We ran r2SCAN+U on AlF6FeK in C2/c and found that its magnetization is 0.35 T.

We ran r2SCAN with HSE06 band edges on Fe substituting for Li in HoLi3Sb2 in P-3m1 (2d position, fractional coordinates 1/3, 2/3, 0.15, growth conditions that best promote this defect) (remark: further charges may be stable) and found that its E_form (EF at midgap) is 0.96 eV.

When Au5BrRb8 in I-4 is calculated with r²SCAN, the ΔHf is -0.5 eV atom⁻¹.

When amorphous HfO2 covered by crystalline NiW, with 4.5 interfacial O atoms per nm² is calculated with r2SCAN with HSE06 band edges (remark: a learned potential made the glass; doubtful), the Schottky barrier height for holes is 3.477 eV.

We ran r²SCAN on perovskite lanthanum lutetium oxide (001) (outermost layer 2 O, subsurface O) and found that its surface energy σ is 1.3 J m⁻².

When Ca2FeGa4Ir3 in P-4m2 is calculated with r²SCAN, the magnetization is 0.16 T and the spin polarisation at the Fermi level is -13 %.

We ran r²SCAN on Al4Sc5Y in P4/mmm and found that its electric field gradient Vzz at Y is -3.12 ×10²¹ V/m² and its electric field gradient asymmetry η at the yttrium nucleus is 0.00.

When NaSe4Tl2U in P2/m is calculated with r2SCAN+rVV10, the Se 4p PDOS per atom integrated over occupied states is 4.5 and the band center ε_4p − E_VBM of occupied Se states is -2.00 eV.

When RbLi3Zn4F12 in Im-3 is calculated with r²SCAN, the shortest Li–F bond length is 1.98 Å, the shortest Zn–F bond length is 2.04 Å and the shortest Rb–F bond length is 2.78 Å.

We ran r²SCAN on the 119Sn Mössbauer spectrum of MgSn2F6 in P21/c and found that its Sn isomer shift δ (vs. CaSnO3 or SnO2) is 3.36 mm/s, its Sn Mössbauer ΔEQ is 1.97 mm/s, its electric field gradient Vzz at Sn is -23.7 ×10²¹ V/m² and its electric field gradient asymmetry η at the tin nucleus is 0.08.

When NiO9P2Sb in Pnma is calculated with HSE06, the largest sphere-integrated Ni moment magnitude is 0.97 μB.

We ran r²SCAN on Ti5VC3 in Cmmm (remark: metallic, and in good metals electrons carry most of the heat) and found that its Pugh's ratio B/G is 1.68, its compressional wave velocity is 8.71 km s⁻¹, its shear wave velocity is 5.02 km s⁻¹, its Debye sound velocity vD is 5.57 km s⁻¹, its Debye temperature is 710 K and its κL,min is 1.9 W m-1 K-1.

We ran r²SCAN on Al5IrNiSr in Imm2 and found that its shear modulus is 50.7 GPa, its E is 126 GPa, its Poisson ratio (ν) is 0.24, its density is 5.39 g/cm^3, its B is 78.1 GPa and its universal anisotropic index is 0.37.

We ran r²SCAN on AcAg2Zn3 in P6/mmm and found that its average volume per atom is 20 Å³/atom.

We ran r²SCAN on Ba3Cl4F4Pb in P4mm and found that its hull distance is 9 meV/atom, its cohesive energy is 4.70 eV atom⁻¹, its density is 5.12 g/cm^3 and its formation energy E_f calculated with spin–orbit coupling (SOC) is -3.197 eV atom⁻¹.

We ran r²SCAN on PdSr2Zn2 in C2/m (remark: metallic, and in good metals electrons carry most of the heat) and found that its Pugh's ratio B/G is 2.68, its compressional wave velocity is 3.26 km s⁻¹, its shear wave velocity is 1.63 km s⁻¹, its Debye sound velocity vD is 1.83 km s⁻¹, its Debye temperature is 183 K and its κL,min is 0.41 W m-1 K-1.

When CaF2N2 (001) in C2/m (outermost layer N, subsurface N, from the bulk band edges) is calculated with r2SCAN+rVV10, the VBM depth below vacuum is 9.2 eV.

We ran r²SCAN on F interstitial at the Er3Si5(11-21)/Si(001) interface (1.69×10¹⁴ atoms/cm²) (remark: a lone dopant may differ; an idealized interface; this method failed its lab check) and found that its energy of an interstitial in bulk Si relative to the main interface site is 2.87 eV, its ΔE (main interface site → interfacial interstitial site) is 0.00 eV and its E_rel of an interstitial in the Er3Si5 interior vs. the main interface site is 0.63 eV.

We ran HSE06 + SOC on hole-type charge carriers in CrN3Sr3 in P63/m and found that its thermopower S with 1e+18 carriers/cm³ at 600 K is -10 uV/K, its thermopower S with 1e+19 carriers/cm³ at 600 K is -10 uV/K, its thermopower S with 1e+20 carriers/cm³ at 600 K is -9 uV/K and its thermopower S with 1e+21 carriers/cm³ at 600 K is -5 uV/K.

We ran r²SCAN on Nb3Pt2 in I4/mmm and found that its ΔHf is -0.5 eV atom⁻¹.

When CMoNNb in R3m is calculated with PET-OMAD-S (machine-learned potential), the lowest zone-center optical phonon frequency (negative if imaginary) is 173.9 cm^-1.

We ran r2SCAN+rVV10 on a film of Mo2C(010) on Mo(110), lattice match 2 and found that its work of separation is 5.19 J m⁻², its shortest film–substrate distance is 2.09 Å and its ΔΦ (film relative to the substrate) is -0.175 eV.

We ran r²SCAN on Sc2Mn5B4 in Fmmm and found that its plasma frequency is 2.61 eV, its Fermi velocity vF (rms) is 2.81 ×10⁵ m/s, its ρλ is 22.4 ×10⁻¹⁶ Ω m², its smallest intraband plasma frequency is 2.42 eV, its Drude plasma energy (maximum over directions) is 2.73 eV and its ρ × λ (best axis) is 17.7 ×10⁻¹⁶ Ω m².

We ran r2SCAN with HSE06 band edges on an Al antisite on the La site in Ruddlesden-Popper Al2La2O7Sr in I4/mmm (at the chemical potential limit most favorable to the defect) and found that its E_form (EF at midgap) is 2.68 eV.

We ran r²SCAN on Nb3W4Cr in P4/mmm and found that its shortest W–Cr bond length is 2.68 Å and its shortest Nb–W bond length is 2.77 Å.

We ran r²SCAN on Ba5Al in C2/m (remark: metallic, and in good metals electrons carry most of the heat) and found that its Pugh's ratio B/G is 1.44, its compressional wave velocity is 2.35 km s⁻¹, its shear wave velocity is 1.41 km s⁻¹, its Debye sound velocity vD is 1.56 km s⁻¹, its Debye temperature is 121 K and its κL,min is 0.20 W m-1 K-1.

We ran PBEsol on GaGeMn6 in I-4m2 and found that its ΔHf is 0.0 eV atom⁻¹.

When Mg2Ni3O8 in C2/m is calculated with r2SCAN+U, the Mg root mean square displacement (1D RMSD) at 298 K is 0.076 Å, the Ni root mean square displacement (1D RMSD) at 298 K is 0.056 Å and the O root mean square displacement (1D RMSD) at 298 K is 0.071 Å.

We ran r2SCAN+rVV10 on KC3O5N4H in P-1 and found that its shear modulus is 11 GPa and its E is 28 GPa.

We ran r²SCAN on CdMg5O6 in C2/m and found that its shear modulus is 108 GPa, its E is 265 GPa, its Poisson ratio (ν) is 0.23, its density is 4.56 g/cm^3, its B is 161 GPa and its universal anisotropic index is 0.16.

We ran r²SCAN on AlTe2Tl in I4/mcm and found that its shear modulus is 15 GPa and its E is 37 GPa.

We ran PBEsol on CuF6Hf in R-3 and found that its average volume per atom is 15 Å³/atom.